First-principles data

crystal & symmetry & theory & ε$_{∞}$ (r2SCAN) \\
\hline
KBi(CO$_{3}$)$_{2}$ & R$\bar{3}$ & DFT (r2SCAN) & 3.06 \\
CsLi2Cl3 & P-4m2 & DFT (r2SCAN) & 2.58 \\